Calculated properties

crystal & method & remark & result \\
\hline
junction between GaAsSb (Sb fraction 0.1875) and ZnS$_{0.25}$Se$_{0.4375}$Te$_{0.3125}$, pseudomorphic on GaAs(110) & HSE06 + spin-orbit coupling & this method failed a lab check: barrier for electrons & conduction-band offset (ZnS$_{0.25}$Se$_{0.4375}$Te$_{0.3125}$ minus GaAs$_{0.8125}$Sb$_{0.1875}$) 0.068 eV \\
junction between MgS$_{0.5625}$Se$_{0.1875}$Te$_{0.25}$ and Cd$_{0.9375}$Mg$_{0.0625}$S$_{0.9375}$Te$_{0.0625}$, pseudomorphic on InP(001) & HSE06 + spin-orbit coupling & - & conduction-band offset (Cd$_{0.9375}$Mg$_{0.0625}$S$_{0.9375}$Te$_{0.0625}$ minus MgS$_{0.5625}$Se$_{0.1875}$Te$_{0.25}$) -1.354 eV; valence-band offset (MgS$_{0.5625}$Se$_{0.1875}$Te$_{0.25}$ minus Cd$_{0.9375}$Mg$_{0.0625}$S$_{0.9375}$Te$_{0.0625}$) 0.188 eV; calculated bandgap of MgS$_{0.5625}$Se$_{0.1875}$Te$_{0.25}$ 3.049 eV; calculated bandgap of Cd$_{0.9375}$Mg$_{0.0625}$S$_{0.9375}$Te$_{0.0625}$ 1.883 eV \\
Al0.375Ga0.625Sb/Al0.125Ga0.875As0.1875Sb0.8125 on InAs(001) & HSE06 + spin-orbit coupling & - & conduction-band offset (Al$_{0.125}$Ga$_{0.875}$As$_{0.1875}$Sb$_{0.8125}$ minus Al$_{0.375}$Ga$_{0.625}$Sb) -0.446 eV; valence-band offset (Al$_{0.375}$Ga$_{0.625}$Sb minus Al$_{0.125}$Ga$_{0.875}$As$_{0.1875}$Sb$_{0.8125}$) -0.028 eV; calculated bandgap of Al$_{0.375}$Ga$_{0.625}$Sb 1.064 eV; calculated bandgap of Al$_{0.125}$Ga$_{0.875}$As$_{0.1875}$Sb$_{0.8125}$ 0.590 eV \\
junction between InGaSb (In fraction 0.1875) and InGaSb (In fraction 0.0625), pseudomorphic on GaSb(001) & HSE06 + spin-orbit coupling & - & conduction-band offset (In$_{0.0625}$Ga$_{0.9375}$Sb minus In$_{0.1875}$Ga$_{0.8125}$Sb) 0.030 eV; valence-band offset (In$_{0.1875}$Ga$_{0.8125}$Sb minus In$_{0.0625}$Ga$_{0.9375}$Sb) 0.044 eV; calculated bandgap of In$_{0.1875}$Ga$_{0.8125}$Sb 0.425 eV; calculated bandgap of In$_{0.0625}$Ga$_{0.9375}$Sb 0.499 eV \\
junction between ZnSe and Hg$_{0.4375}$Zn$_{0.5625}$S$_{0.8125}$Te$_{0.1875}$, pseudomorphic on GaAs(001) & HSE06 + spin-orbit coupling & - & conduction-band offset (Hg$_{0.4375}$Zn$_{0.5625}$S$_{0.8125}$Te$_{0.1875}$ minus ZnSe) -0.888 eV; valence-band offset (ZnSe minus Hg$_{0.4375}$Zn$_{0.5625}$S$_{0.8125}$Te$_{0.1875}$) -0.165 eV; calculated bandgap of ZnSe 2.318 eV; calculated bandgap of Hg$_{0.4375}$Zn$_{0.5625}$S$_{0.8125}$Te$_{0.1875}$ 1.266 eV \\
junction between AlGaN (Al fraction 0.125) and AlGaN (Al fraction 0.375), pseudomorphic on GaN(0001) & HSE06 + spin-orbit coupling & - & conduction-band offset (Al$_{0.375}$Ga$_{0.625}$N minus Al$_{0.125}$Ga$_{0.875}$N) 0.285 eV; calculated bandgap of Al$_{0.125}$Ga$_{0.875}$N 3.466 eV; calculated bandgap of Al$_{0.375}$Ga$_{0.625}$N 3.881 eV \\
junction between InAlP (In fraction 0.0625) and InGaP (In fraction 0.375), pseudomorphic on GaAs$_{0.375}$P$_{0.625}$(001) & HSE06 + spin-orbit coupling & - & conduction-band offset (In$_{0.375}$Ga$_{0.625}$P minus In$_{0.0625}$Al$_{0.9375}$P) 0.518 eV; valence-band offset (In$_{0.0625}$Al$_{0.9375}$P minus In$_{0.375}$Ga$_{0.625}$P) -0.612 eV; calculated bandgap of In$_{0.0625}$Al$_{0.9375}$P 2.18 eV; calculated bandgap of In$_{0.375}$Ga$_{0.625}$P 2.09 eV \\
junction between InAlN (In fraction 0.1875) and AlGaN (Al fraction 0.0625), pseudomorphic on ZnO(0001) & HSE06 + spin-orbit coupling & - & conduction-band offset (Al$_{0.0625}$Ga$_{0.9375}$N minus In$_{0.1875}$Al$_{0.8125}$N) -0.325 eV; calculated bandgap of In$_{0.1875}$Al$_{0.8125}$N 3.665 eV; calculated bandgap of Al$_{0.0625}$Ga$_{0.9375}$N 3.141 eV \\
junction between LaAl$_{0.25}$Y$_{0.75}$O$_{3}$ and BaZrO$_{3}$, pseudomorphic on BaZrO$_{3}$(001) & a dielectric-dependent hybrid + spin-orbit coupling & this method failed a lab check: barrier for electrons & conduction-band offset (BaZrO$_{3}$ minus LaAl$_{0.25}$Y$_{0.75}$O$_{3}$) -1.511 eV \\
Si0.4375Ge0.5625/Ge on Si0.375Ge0.625(110) & HSE06 + spin-orbit coupling & - & conduction-band offset (Ge minus Si$_{0.4375}$Ge$_{0.5625}$) 0.060 eV; valence-band offset (Si$_{0.4375}$Ge$_{0.5625}$ minus Ge) -0.442 eV; calculated bandgap of Si$_{0.4375}$Ge$_{0.5625}$ 0.984 eV; calculated bandgap of Ge 0.602 eV \\
junction between AlP and AlGaP (Al fraction 0.625), pseudomorphic on AlP(001) & HSE06 + spin-orbit coupling & - & conduction-band offset (Al$_{0.625}$Ga$_{0.375}$P minus AlP) 0.206 eV; valence-band offset (AlP minus Al$_{0.625}$Ga$_{0.375}$P) -0.232 eV; calculated bandgap of AlP 2.250 eV; calculated bandgap of Al$_{0.625}$Ga$_{0.375}$P 2.224 eV \\
junction between GaSb and Al$_{0.375}$Ga$_{0.625}$As$_{0.4375}$Sb$_{0.5625}$, pseudomorphic on GaSb(001) & HSE06 + spin-orbit coupling & - & conduction-band offset (Al$_{0.375}$Ga$_{0.625}$As$_{0.4375}$Sb$_{0.5625}$ minus GaSb) -0.050 eV; valence-band offset (GaSb minus Al$_{0.375}$Ga$_{0.625}$As$_{0.4375}$Sb$_{0.5625}$) 0.259 eV; calculated bandgap of GaSb 0.589 eV; calculated bandgap of Al$_{0.375}$Ga$_{0.625}$As$_{0.4375}$Sb$_{0.5625}$ 0.797 eV \\
junction between β-Al$_{0.75}$In$_{0.5}$Ga$_{0.75}$O$_{3}$ and β-Al$_{0.5}$In$_{0.25}$Ga$_{1.25}$O$_{3}$, pseudomorphic on β-Al$_{0.75}$In$_{0.5}$Ga$_{0.75}$O$_{3}$(001) & a dielectric-dependent hybrid + spin-orbit coupling & - & conduction-band offset (β-Al$_{0.5}$In$_{0.25}$Ga$_{1.25}$O$_{3}$ minus β-Al$_{0.75}$In$_{0.5}$Ga$_{0.75}$O$_{3}$) 0.067 eV; calculated bandgap of β-Al$_{0.75}$In$_{0.5}$Ga$_{0.75}$O$_{3}$ 4.942 eV; calculated bandgap of β-Al$_{0.5}$In$_{0.25}$Ga$_{1.25}$O$_{3}$ 4.977 eV \\
junction between β-(Al$_{0.125}$Ga$_{0.875}$)$_{2}$O$_{3}$ and β-AlIn$_{0.5}$Ga$_{0.5}$O$_{3}$, pseudomorphic on β-Ga$_{2}$O$_{3}$($\bar{2}$01) & a dielectric-dependent hybrid + spin-orbit coupling & - & conduction-band offset (β-AlIn0.5Ga0.5O3 minus β-(Al0.125Ga0.875)2O3) 0.132 eV; calculated bandgap of β-(Al0.125Ga0.875)2O3 5.247 eV; calculated bandgap of β-AlIn$_{0.5}$Ga$_{0.5}$O$_{3}$ 5.128 eV \\
Zn0.0625Cd0.9375Se/Cd0.5Mg0.5Se on Zn0.125Cd0.875Se(001) & HSE06 + spin-orbit coupling & - & conduction-band offset (Cd$_{0.5}$Mg$_{0.5}$Se minus Zn$_{0.0625}$Cd$_{0.9375}$Se) 0.543 eV; valence-band offset (Zn$_{0.0625}$Cd$_{0.9375}$Se minus Cd$_{0.5}$Mg$_{0.5}$Se) 0.385 eV; calculated bandgap of Zn$_{0.0625}$Cd$_{0.9375}$Se 1.41 eV; calculated bandgap of Cd$_{0.5}$Mg$_{0.5}$Se 2.34 eV \\
In0.25Al0.75As0.3125P0.6875/Ge on Ge(110) & HSE06 + spin-orbit coupling & this method failed a lab check: barrier for electrons & conduction-band offset (Ge minus In$_{0.25}$Al$_{0.75}$As$_{0.3125}$P$_{0.6875}$) -0.063 eV \\
Al0.75Ga0.25As/Al0.125Ga0.875As on Al0.75Ga0.25As(110) & HSE06 + spin-orbit coupling & - & conduction-band offset (Al$_{0.125}$Ga$_{0.875}$As minus Al$_{0.75}$Ga$_{0.25}$As) -0.193 eV; valence-band offset (Al$_{0.75}$Ga$_{0.25}$As minus Al$_{0.125}$Ga$_{0.875}$As) -0.370 eV; calculated bandgap of Al$_{0.75}$Ga$_{0.25}$As 1.975 eV; calculated bandgap of Al$_{0.125}$Ga$_{0.875}$As 1.411 eV \\
Zn0.1875Cd0.1875Mg0.625S0.8125Se0.1875/Zn0.9375Mg0.0625S0.0625Se0.9375 on GaAs(001) & HSE06 + spin-orbit coupling & - & conduction-band offset (Zn$_{0.9375}$Mg$_{0.0625}$S$_{0.0625}$Se$_{0.9375}$ minus Zn$_{0.1875}$Cd$_{0.1875}$Mg$_{0.625}$S$_{0.8125}$Se$_{0.1875}$) -0.104 eV; valence-band offset (Zn$_{0.1875}$Cd$_{0.1875}$Mg$_{0.625}$S$_{0.8125}$Se$_{0.1875}$ minus Zn$_{0.9375}$Mg$_{0.0625}$S$_{0.0625}$Se$_{0.9375}$) -0.910 eV; calculated bandgap of Zn$_{0.1875}$Cd$_{0.1875}$Mg$_{0.625}$S$_{0.8125}$Se$_{0.1875}$ 3.416 eV; calculated bandgap of Zn$_{0.9375}$Mg$_{0.0625}$S$_{0.0625}$Se$_{0.9375}$ 2.402 eV \\
junction between InAlSb (In fraction 0.5) and In$_{0.1875}$Al$_{0.6875}$Ga$_{0.125}$Sb, pseudomorphic on In$_{0.5625}$Ga$_{0.4375}$Sb(001) & HSE06 + spin-orbit coupling & - & conduction-band offset (In$_{0.1875}$Al$_{0.6875}$Ga$_{0.125}$Sb minus In$_{0.5}$Al$_{0.5}$Sb) 0.166 eV; valence-band offset (In$_{0.5}$Al$_{0.5}$Sb minus In$_{0.1875}$Al$_{0.6875}$Ga$_{0.125}$Sb) 0.007 eV; calculated bandgap of In$_{0.5}$Al$_{0.5}$Sb 1.002 eV; calculated bandgap of In$_{0.1875}$Al$_{0.6875}$Ga$_{0.125}$Sb 1.174 eV \\
junction between GaAsSb (Sb fraction 0.125) and AlGaAs (Al fraction 0.6875), pseudomorphic on GaAs(001) & HSE06 + spin-orbit coupling & - & conduction-band offset (Al$_{0.6875}$Ga$_{0.3125}$As minus GaAs$_{0.875}$Sb$_{0.125}$) 0.285 eV; valence-band offset (GaAs$_{0.875}$Sb$_{0.125}$ minus Al$_{0.6875}$Ga$_{0.3125}$As) 0.612 eV; calculated bandgap of GaAs$_{0.875}$Sb$_{0.125}$ 1.06 eV; calculated bandgap of Al$_{0.6875}$Ga$_{0.3125}$As 1.95 eV \\
junction between GaN and AlGaN (Al fraction 0.1875), pseudomorphic on GaN(10$\bar{1}$0) & HSE06 + spin-orbit coupling & - & conduction-band offset (Al$_{0.1875}$Ga$_{0.8125}$N minus GaN) 0.183 eV; calculated bandgap of GaN 3.222 eV; calculated bandgap of Al$_{0.1875}$Ga$_{0.8125}$N 3.503 eV \\
junction between PbHfO$_{3}$ and PbHf$_{0.75}$Sn$_{0.25}$O$_{3}$, pseudomorphic on PbHfO$_{3}$(001) & a dielectric-dependent hybrid + spin-orbit coupling & this method failed a lab check: barrier for electrons & conduction-band offset (PbHf$_{0.75}$Sn$_{0.25}$O$_{3}$ minus PbHfO$_{3}$) -0.0827 eV \\
AlAs0.1875Sb0.8125/InAs on InAs(001) & HSE06 + spin-orbit coupling & - & conduction-band offset (InAs minus AlAs$_{0.1875}$Sb$_{0.8125}$) -1.288 eV; valence-band offset (AlAs$_{0.1875}$Sb$_{0.8125}$ minus InAs) 0.116 eV; calculated bandgap of AlAs$_{0.1875}$Sb$_{0.8125}$ 1.472 eV; calculated bandgap of InAs 0.300 eV \\
junction between KTa$_{0.25}$Nb$_{0.75}$O$_{3}$ and SrHf$_{0.75}$Sn$_{0.25}$O$_{3}$, pseudomorphic on SrHf$_{0.75}$Sn$_{0.25}$O$_{3}$(001) & a dielectric-dependent hybrid + spin-orbit coupling & this method failed a lab check: barrier for electrons & conduction-band offset (SrHf$_{0.75}$Sn$_{0.25}$O$_{3}$ minus KTa$_{0.25}$Nb$_{0.75}$O$_{3}$) 3.027 eV \\
junction between SrSnO$_{3}$ and Ba$_{0.5}$Pb$_{0.5}$Hf$_{0.75}$Sn$_{0.25}$O$_{3}$, pseudomorphic on Ba$_{0.5}$Pb$_{0.5}$Hf$_{0.75}$Sn$_{0.25}$O$_{3}$(001) & a dielectric-dependent hybrid + spin-orbit coupling & this method failed a lab check: barrier for electrons & conduction-band offset (Ba$_{0.5}$Pb$_{0.5}$Hf$_{0.75}$Sn$_{0.25}$O$_{3}$ minus SrSnO$_{3}$) 1.392 eV \\
In0.8125Ga0.1875As/AlSb on Al0.5Ga0.5Sb(001) & HSE06 + spin-orbit coupling & - & conduction-band offset (AlSb minus In$_{0.8125}$Ga$_{0.1875}$As) 1.406 eV; valence-band offset (In$_{0.8125}$Ga$_{0.1875}$As minus AlSb) -0.074 eV; calculated bandgap of In$_{0.8125}$Ga$_{0.1875}$As 0.169 eV; calculated bandgap of AlSb 1.500 eV \\
Ge/Ge0.96875Sn0.03125 on Si0.3125Ge0.6875(001) & HSE06 + spin-orbit coupling & - & conduction-band offset (Ge$_{0.96875}$Sn$_{0.03125}$ minus Ge) -0.0447 eV; valence-band offset (Ge minus Ge$_{0.96875}$Sn$_{0.03125}$) -0.0704 eV; calculated bandgap of Ge 0.699 eV; calculated bandgap of Ge$_{0.96875}$Sn$_{0.03125}$ 0.584 eV \\
junction between AlAsSb (Sb fraction 0.5) and In$_{0.5}$Al$_{0.375}$Ga$_{0.125}$As, pseudomorphic on InP(001) & HSE06 + spin-orbit coupling & - & conduction-band offset (In$_{0.5}$Al$_{0.375}$Ga$_{0.125}$As minus AlAs$_{0.5}$Sb$_{0.5}$) -0.556 eV; valence-band offset (AlAs$_{0.5}$Sb$_{0.5}$ minus In$_{0.5}$Al$_{0.375}$Ga$_{0.125}$As) 0.184 eV; calculated bandgap of AlAs$_{0.5}$Sb$_{0.5}$ 1.566 eV; calculated bandgap of In$_{0.5}$Al$_{0.375}$Ga$_{0.125}$As 1.194 eV \\
junction between Ge and ZnCdSe (Zn fraction 0.9375), pseudomorphic on GaAs(110) & HSE06 + spin-orbit coupling & this method failed a lab check: barrier for electrons & conduction-band offset (Zn$_{0.9375}$Cd$_{0.0625}$Se minus Ge) 0.019 eV \\
AlP/In0.25Ga0.75P on Al0.125Ga0.875P(001) & HSE06 + spin-orbit coupling & - & conduction-band offset (In$_{0.25}$Ga$_{0.75}$P minus AlP) 0.524 eV; valence-band offset (AlP minus In$_{0.25}$Ga$_{0.75}$P) -0.704 eV; calculated bandgap of AlP 2.21 eV; calculated bandgap of In$_{0.25}$Ga$_{0.75}$P 2.03 eV \\
junction between GaAs and AlAsP (P fraction 0.625), pseudomorphic on GaAs(110) & HSE06 + spin-orbit coupling & - & conduction-band offset (AlAs$_{0.375}$P$_{0.625}$ minus GaAs) -0.091 eV; valence-band offset (GaAs minus AlAs$_{0.375}$P$_{0.625}$) 0.773 eV; calculated bandgap of GaAs 1.304 eV; calculated bandgap of AlAs$_{0.375}$P$_{0.625}$ 1.986 eV \\
junction between InGaP (In fraction 0.4375) and Al$_{0.3125}$Ga$_{0.6875}$As$_{0.9375}$P$_{0.0625}$, pseudomorphic on GaAs(001) & HSE06 + spin-orbit coupling & - & conduction-band offset (Al$_{0.3125}$Ga$_{0.6875}$As$_{0.9375}$P$_{0.0625}$ minus In$_{0.4375}$Ga$_{0.5625}$P) 0.095 eV; valence-band offset (In$_{0.4375}$Ga$_{0.5625}$P minus Al$_{0.3125}$Ga$_{0.6875}$As$_{0.9375}$P$_{0.0625}$) -0.278 eV; calculated bandgap of In$_{0.4375}$Ga$_{0.5625}$P 1.955 eV; calculated bandgap of Al$_{0.3125}$Ga$_{0.6875}$As$_{0.9375}$P$_{0.0625}$ 1.772 eV \\